Task: estimate the r2SCAN+U+rVV10 result for Rb2MnSnCl6 [Fm-3m, cubic].
Answer: largest spin moment within a sphere 4.44 μB

Q: What does r2SCAN+U give for Mg2NiWO6 [P21/c]?
A: The largest spin moment within a sphere is 1.68 μB and the best other order less best altermagnet is -5.7 meV per magnetic atom.

Task: estimate the r2SCAN result for LaCo2Cu [R-3m, rhombohedral].
Answer: largest spin moment within a sphere 1.60 μB

Task: estimate the r2SCAN result for Co3ZnB2 [C2/m, monoclinic].
Answer: largest spin moment within a sphere 1.10 μB

Task: estimate the r2SCAN result for La2MnRu2 [Immm, orthorhombic].
Answer: largest spin moment within a sphere 3.78 μB

Task: estimate the r2SCAN result for MgMnPd2 [I4/mmm, tetragonal].
Answer: largest spin moment within a sphere 4.18 μB

Q: What does r2SCAN+U+rVV10 give for CrSn2F6 [P-1, triclinic]?
A: The largest spin moment within a sphere is 3.01 μB.

Q: What does r2SCAN+U give for K2BiCu3F12 [C2/m, monoclinic]?
A: The largest spin moment within a sphere is 1.21 μB.

Task: estimate the r2SCAN result for MnBe2 [P63/mmc, hexagonal].
Answer: largest spin moment within a sphere 3.08 μB and best other order less best altermagnet -177 meV per magnetic atom

Q: What does r2SCAN give for CeNiSn2 [Cmcm]?
A: The largest spin moment within a sphere is 1.04 μB.

Q: What does r2SCAN+U give for CaCoPoO5 [C2/c]?
A: The largest spin moment within a sphere is 2.44 μB.

Q: What does r2SCAN give for BeMnGa4Se8 [P-4]?
A: The largest spin moment within a sphere is 4.23 μB.

Task: estimate the r2SCAN+rVV10 result for Ag2MnGeSe4 [Pmn21, orthorhombic].
Answer: largest spin moment within a sphere 4.24 μB and best other order less best altermagnet -5.5 meV per magnetic atom

Task: estimate the r2SCAN result for Ti8CoCu3 [P4/mmm, tetragonal].
Answer: largest spin moment within a sphere 1.18 μB

Task: estimate the r2SCAN result for Cr6RhIr5 [Immm, orthorhombic].
Answer: largest spin moment within a sphere 2.69 μB

Task: estimate the r2SCAN result for Ag3Mg2USe6 [C2/m, monoclinic].
Answer: largest spin moment within a sphere 1.47 μB